Q: What does r2SCAN meta-GGA give for Cu6SnO8 in Fm-3m?
A: The isochoric molar heat capacity at 50 K is 42 J/(mol K), the isochoric molar heat capacity at 100 K is 116 J/(mol K), the isochoric molar heat capacity at 200 K is 226 J/(mol K), the isochoric molar heat capacity at 298 K is 288 J/(mol K), the isochoric molar heat capacity at 600 K is 348 J/(mol K) and the isochoric molar heat capacity at 1000 K is 364 J/(mol K).

Task: estimate the r2SCAN meta-GGA result for Cr2NiB2 in Immm.
Answer: isochoric molar heat capacity at 50 K 6.0 J/(mol K), isochoric molar heat capacity at 100 K 32.5 J/(mol K), isochoric molar heat capacity at 200 K 72.5 J/(mol K), isochoric molar heat capacity at 298 K 93.0 J/(mol K), isochoric molar heat capacity at 600 K 114.5 J/(mol K) and isochoric molar heat capacity at 1000 K 121.0 J/(mol K)